First-principles data

ordered Hf0.5Ti2.5Zn2 in P4/mmm, no. 123 / DFT (r2SCAN) / ωp: 2.32 eV / rms electron group velocity at EF: 2.43 ×10⁵ m/s / electrical resistivity times electron MFP: 25.1 ×10⁻¹⁶ Ω m² / minimum plasma frequency: 0.93 eV / maximum plasma energy ħω_p: 2.76 eV / product of resistivity and electron mean free path along the most favourable axis: 18.2 ×10⁻¹⁶ Ω m²
Na2Ca3Al2F14 in I213, at 300 K / DFT (r2SCAN) / phonon frequency below which 50% of the heat is carried for a grain size of 100 nm: 52 cm⁻¹ / phonon frequency below which 90% of the heat is carried for a grain size of 100 nm: 298 cm⁻¹
TiSi in Cmmm, no. 65, +1% uniaxial deformation along [001] / DFT (r2SCAN) (remark: without LO-TO splitting) / ω_max(Γ): 358 cm⁻¹
ZnAl2S4 in P-3m1, no. 164 / HSE06+D3 / E_f: -1.04 eV atom⁻¹
TiHfCN in P4/mmm, no. 123, neutral Ti monovacancy (V_Ti), supercell size: 32 atoms / DFT (r2SCAN) / near-Fermi-level density of states (DOS, window half-width ≈ 0.4 eV): 0.213 states/eV per atom
Sc2FePtC in P4/mmm / DFT (r2SCAN) / Fe spin moment magnitude (with SOC): 1.90 μB
AgAlS2 in P3m1, no. 156 / hybrid DFT (HSE06) / E_f: -0.83 eV atom⁻¹
LaNiCuP2 in I-4m2, no. 119 / DFT (r2SCAN) / PDOS(EF) of lanthanum 5d orbitals per eV per atom of La: 0.42 / PDOS(EF) of lanthanum 4f orbitals per eV per atom of La: 0.12 / PDOS(EF) of nickel 3d orbitals per eV per atom of Ni: 0.67 / PDOS(EF) of copper 3d orbitals per eV per atom of Cu: 0.13 / PDOS(EF) of phosphorus 3p orbitals per eV per atom of P: 0.41
MgHf4Rh5 in P4/mmm, no. 123 / DFT (r2SCAN) / E_f: -0.88 eV atom⁻¹
Tl2CdSnTe4 in I-42m, no. 121 / HSE06+SOC / intrinsic Seebeck coefficient along the a axis at 600 K: -46 uV/K / intrinsic Seebeck coefficient along the a axis at 900 K: -46 uV/K / thermopower S (undoped, c direction, 600 K): -528 uV/K / thermopower S (undoped, c direction, 900 K): -348 uV/K
CrMoO4 in I41md, no. 109 / r²SCAN+U / B/G: 2.00 / speed of longitudinal sound waves: 8.26 km/s / transverse speed of sound: 4.52 km/s / average speed of sound: 5.04 km/s / Debye characteristic temperature: 684 K / κ_min: 2.0 W/m·K
LiRhSSe in R3m, no. 160 / DFT (LDA) / electron effective mass: 0.34 m_0
PbWO4I in C2/m, no. 12 / r²SCAN+rVV10 / density of states effective mass of holes: 3.2 m_0 / effective density of states in the valence band at room temperature: 1.4e+20 per cm³ / VB1–VB2 splitting: 0.12 eV
Ba2InSn7 in P-4m2, no. 115 / DFT (r2SCAN) / unscreened free-electron (Drude) plasma energy: 4.96 eV / lowest unscreened intraband plasma energy over electric-field directions: 1.55 eV / energy of the lowest plasmon mode: 11.07 eV / −ε1/ε2 at 633 nm: 0.03 / αs (opaque sample): 36 % / visible light transmittance of a 10 nm film: 20 %
C16H12N2O4PbS in P-1, no. 2 / r²SCAN+rVV10 / B/G: 2.40 / speed of longitudinal sound waves: 3.43 km/s / transverse speed of sound: 1.78 km/s / average speed of sound: 1.99 km/s / Debye characteristic temperature: 275 K / κ_min: 0.84 W/m·K
BaBi2O6 in Fddd, no. 70 / DFT (r2SCAN) / rms vibrational amplitude of O in the a direction at 298 K: 0.116 Å / u_rms(O) along b at 298 K: 0.127 Å / r.m.s. amplitude of thermal vibration of O along the c-axis at T = 298 K: 0.119 Å